First-principles data

Ba3HgCd5P6 in P31m by r2SCAN+rVV10 -> unit-cell volume (Z = 1) 380.2 Å³
Ca4GeN4 in C2/c by DFT (r2SCAN) -> unit cell volume (Z = 4) 556.9 Å³